First-principles data

Crystal & Space group & Theory & Result \\
\hline
NaMgAs & P4/nmm & rSCAN & unit cell volume (Z = 2) 136.2 Å³ \\
NbPdTe₅ & Pnma, no. 62 & r2SCAN+rVV10 & unit cell volume (Z = 4) 772.0 Å³ \\
Tl₃Cu₂HgF₉ & P3̄m1, no. 164 & DFT-r2SCAN & unit cell volume 225.3 Å³; number of atoms in the cell 15 \\
Sc₂AlBN₄ & Pm, no. 6 & DFT-r2SCAN & unit cell volume (8 atoms) 80.26 Å³ \\
SrTa2O6 & Pnma & DFT-PBE & unit cell volume (36 atoms) 487.1 Å³; volume per atom 13.53 Å³ \\
Hf₂WN & Immm, no. 71 & DFT-r2SCAN & unit cell volume 128.2 Å³; number of formula units Z 2 \\
VCr3Fe10 & Amm2 & DFT-PBEsol & unit cell volume (28 atoms) 308.9 Å³ \\
Li₂ZrO₃ & Cmmm, no. 65 & DFT (LDA) & unit cell volume 125.1 Å³; number of atoms in the cell 12 \\
Sr₂FeRuO₆ & C2/m, no. 12 & DFT-r2SCAN & unit cell volume (Z = 2) 240.8 Å³; volume per atom 12.04 Å³ \\
B₂NSb & Amm2, no. 38 & PBE+D3(BJ) & unit cell volume 108.3 Å³; number of formula units Z 2; volume per atom 13.53 Å³ \\
LuInS3 & Cmc21 & PET-OMAD-S+D3(BJ) (machine-learned potential) & unit cell volume (Z = 4) 463.9 Å³ \\
Ta₃VSn₄ & Amm2, no. 38 & DFT-r2SCAN & unit cell volume 346.9 Å³; number of formula units Z 2; volume per atom 21.68 Å³ \\
InGaSb₂ & Pmn2₁, no. 31 & DFT-PBEsol & unit cell volume 503.8 Å³; number of formula units Z 4; volume per atom 31.49 Å³ \\
fluorite-type LuH₂ & - & DFT-r2SCAN & unit cell volume (12 atoms) 124.4 Å³ \\
Cs₂PoBrCl₅ & I4mm, no. 107 & DFT-PBEsol & unit cell volume 597.9 Å³; number of formula units Z 2 \\
GeSi₂C₂Sn & P3m1, no. 156 & PET-OMAD-S (machine-learned potential) & unit cell volume (6 atoms) 92.05 Å³; volume per atom 15.34 Å³ \\